First-principles data

- rhombohedral Ti$_4$Co$_8$Ga$_3$Ge (space group R$\bar{3}$m): r²SCAN energy of formation -0.50 eV per atom
- GaTi2SiN5 (space group P21/m): r²SCAN energy of formation -1.25 eV per atom
- monoclinic Sr$_3$Zn$_2$Al$_4$ (space group C2/m): r²SCAN energy of formation -0.25 eV per atom
- orthorhombic ZnInAlO$_4$ (space group Cmcm): HSE06 energy of formation -2.09 eV per atom
- Heusler Ni$_2$ZrSn: r2SCAN0 energy of formation -0.51 eV per atom
- trigonal InGa$_3$Te$_3$Se (space group P3m1): PET-OMat-S+D3(BJ) (machine-learned potential) energy of formation -0.35 eV per atom
- cubic Sr$_2$Ir$_3$O$_9$ (space group I23): r²SCAN energy of formation -1.59 eV per atom
- orthorhombic Mg$_3$ZnO$_4$ (space group Pmn2$_1$): r2SCAN+rVV10 energy of formation -2.59 eV per atom
- monoclinic RbAsF$_4$ (space group P2$_1$): r²SCAN energy of formation -2.57 eV per atom
- rock-salt LaS (space group Fm$\bar{3}$m): r²SCAN energy of formation -2.44 eV per atom [experimental value: formation enthalpy = -456 kJ/mol (298 K)]
- tetragonal NbMo$_7$ (space group I4/mmm): PET-OMat-S (machine-learned potential) energy of formation -0.04 eV per atom
- tetragonal LaGaO$_2$S (space group P4mm): r²SCAN energy of formation -2.49 eV per atom
- monoclinic C$_{10}$H$_9$ClN$_2$O$_4$ (space group Pc): r2SCAN+rVV10 energy of formation -0.07 eV per atom
- orthorhombic Bi$_2$I$_4$O$_{13}$ (space group P2$_1$2$_1$2$_1$): SCAN energy of formation -0.63 eV per atom
- orthorhombic NaTi$_2$N$_3$ (space group Cmcm): r²SCAN energy of formation -1.43 eV per atom
- AlB2-type ZrB$_2$: r²SCAN energy of formation -1.06 eV per atom [experimental value: formation enthalpy = -322.6 kJ/mol (single crystal, 298.15 K, recommended value)]
- Au3IrOF4 (space group P-1): r2SCAN+rVV10 energy of formation -0.94 eV per atom
- orthorhombic Hf$_2$TaNiSi$_4$ (space group Pmm2): MS-PBEl (remark: doubtful: it includes the strain energy of another functional's geometry) energy of formation -0.29 eV per atom
- tetragonal AgZn$_2$InS$_4$ (space group I$\bar{4}$): r²SCAN energy of formation -0.77 eV per atom
- tetragonal Ga$_2$HfF$_6$ (space group P4$_2$/mnm): r2SCAN+rVV10 energy of formation -2.93 eV per atom
- cubic NaGaSn$_7$ (space group P$\bar{4}$3m): r2SCAN+rVV10 energy of formation -0.07 eV per atom
- HfZr2VN4 (space group Cm): PET-OMat-S (machine-learned potential) energy of formation -1.59 eV per atom
- monoclinic TaS$_3$ (space group C2/m): r2SCAN+rVV10 energy of formation -0.96 eV per atom
- orthorhombic TiFe$_6$Ga (space group Cmmm): r²SCAN energy of formation -0.12 eV per atom